DFT results

## In4Sr (space group C2/m)
r2SCAN results
hyperbolic bandwidth: 0.00 eV
average interband ε₂ between 800 and 2500 nm: 45

## ZnCoY2 (space group P4/mmm)
r2SCAN results
DOS at EF: 0.56 per eV per atom

## Ti3InN (space group Pm-3m), start: r²SCAN
G₀W₀@r2SCAN results
excited-electron lifetime at 2 eV from one-shot GW: 2.6 fs
inelastic mean free path (IMFP) of 2 eV electrons from G₀W₀: 0.4 nm
G0W0 hole lifetime at 2 eV: 5.0 fs
inelastic mean free path (IMFP) of 2 eV holes from G₀W₀: 0.9 nm
inelastic mean free path (IMFP) of 5 eV electrons from G₀W₀: 0.4 nm

## Cd4HgSTe4 (space group R3m)
Stillinger-Weber (force field) results
K0: 46 GPa

## Ga2BaTe2S2 (space group Cccm), temp. 300 K
r2SCAN+rVV10 results
κph: 1.5 W m⁻¹ K⁻¹
κ_lat without phonon-isotope scattering: 1.5 W m⁻¹ K⁻¹
lattice thermal conductivity including grain-boundary scattering (100 nm grains): 1.2 W m⁻¹ K⁻¹
phonon thermal diffusivity Dph: 1.2 mm²/s
isochoric heat capacity per unit volume: 1.26 MJ/(m³ K)
heat-capacity-weighted anharmonic phonon linewidth as a percentage of frequency: 2.0

## InPd2U2 (space group P4/mbm)
r2SCAN results
remark: metallic, and in good metals electrons carry most of the heat
Pugh ratio (K/G): 2.79
P-wave velocity VP: 3.40 km/s
shear sound velocity: 1.67 km/s
average elastic wave velocity vm: 1.88 km/s
Debye temp.: 197 K
κph,min: 0.47 W m⁻¹ K⁻¹

## K2FrF3 (space group P-3m1)
r2SCAN results
E above hull: 30 meV per atom
ρ: 4.50 g/cc
formation energy with SOC: -2.844 eV per atom

## Ar(110) [Fm-3m]/YPtSb(110) [F-43m]
r2SCAN+rVV10 results
work of interfacial separation: 0.139 J/m²
minimum distance across the interface d_min: 3.09 Å
interface dipole (ID): -0.644 eV

## Cu2AuSi (space group Pnma)
r2SCAN results
enthalpy of formation: 0.00 eV per atom

## V2CoIr2CuAl2 (space group P-4m2)
r2SCAN+SOC results
orbital moment of V for c-axis magnetisation: -0.008 Bohr magnetons
orbital moment μL of V for spins parallel to the a axis: -0.007 Bohr magnetons

## Al2SrBa2Sb4 (space group C2/m)
r2SCAN+rVV10 results
Fermi-level density of states g(EF) in the presence of SOC: 0.009 per eV per atom

## Re2CuAgO8 (space group C2/m)
r2SCAN+rVV10 results
E above hull: 94 meV per atom
cohesion energy: 5.20 eV per atom
ρ: 6.10 g/cc
formation energy with SOC: -1.343 eV per atom

## I4/mcm Ta2B(001) on Pm-3m BaZrO3(100)
r2SCAN+rVV10 results
remark: this method failed a lab check: work of separation
work of interfacial separation: 2.60 J/m²

## V2Hf2C3 (space group C2/m)
r2SCAN results
enthalpy of formation: -0.84 eV per atom

## PdSeO3 (space group C2/m), interstitial O
r2SCAN+rVV10 with HSE06 band edges results
remark: further charges may be stable
E(0/+1) - E_VBM: 0.66 eV
E_CBM - E(0/+1): 1.53 eV
E(−1/0) - E_VBM: 2.09 eV
E_CBM - E(−1/0): 0.10 eV

## Be3RuCo2 (space group C2/m)
r2SCAN results
ρ: 7.10 g/cc
ΔE vs. competing phases: 101 meV per atom
cohesion energy: 4.70 eV per atom
density of states at the Fermi energy: 0.46 per eV per atom

## ordered TiTe1.5Se0.5 (space group Pm)
r2SCAN+rVV10 results
⟨q_Bader⟩(Ti): 1.53 e
⟨q_Bader⟩(Te): -0.71 e
⟨q_Bader⟩(Se): -0.95 e

## MgAu4Al (space group C2/m)
r2SCAN results
interband ε2 at 3 eV: 10
interband ε2 at 5 eV: 4.1

## TaYSr2O6 (space group P21/c), (10-1) surface, O termination above O and O, from the bulk band edges
r2SCAN results
surface ionization potential (IP): 6.16 eV

## In2TeSe4 (space group I4/m)
Boltzmann equation in r2SCAN+rVV10 results
wave-like tunneling fraction of the lattice thermal conductivity at 300 K from the Boltzmann transport equation with r2SCAN: 2.38 %
anisotropy factor κ_lat(max)/κ_lat(min) at T = 300 K from the BTE with the r2SCAN meta-GGA: 1.34
worst-direction phonon thermal conductivity kph at 300 K (Boltzmann transport, r2SCAN): 2.94 W m⁻¹ K⁻¹
average phonon linewidth-to-frequency ratio at 300 K from the Boltzmann transport equation with r2SCAN: 1.91 %
directionally averaged lattice thermal conductivity κL at 300 K from the r2SCAN phonon BTE: 3.27 W m⁻¹ K⁻¹
average lattice thermal conductivity at 300 K for a grain size of 50 nm (r2SCAN+rVV10): 1.7 W m⁻¹ K⁻¹

## SnCu2Sc2 (space group P4/mbm), (101) surface, film thickness 4.7 Å
HSE12s results
electronic density of states near the Fermi level (within about 0.2 eV): 0.734 states/eV per atom

## NbSrNO2 (space group I4cm), under uniaxial strain of -0.5% in the [110] direction
HSE06 results
cell parameter a: 5.548 Å
cell length c: 8.669 Å
ρ: 5.639 g/cc
mean nearest-neighbour (NN) spacing: 2.035 Å
shortest Nb nearest-neighbour distance: 1.805 Å
distance from Nb to its farthest first-shell neighbor: 2.021 Å

## SnGaIn3 (space group P21/m)
r2SCAN results
bare plasma frequency ωpl: 6.93 eV
Fermi velocity vF (rms): 11.1 ×10⁵ m/s
ρ0 × λ: 12.0 ×10⁻¹⁶ Ω m²
minimum unscreened plasma frequency: 5.60 eV
maximum plasma energy ħω_p: 7.66 eV
ρλ along the most favorable axis: 10.1 ×10⁻¹⁶ Ω m²

## AuSn3Se4 (space group I4/mmm)
r2SCAN+rVV10 results
DOS at EF: 0.31 per eV per atom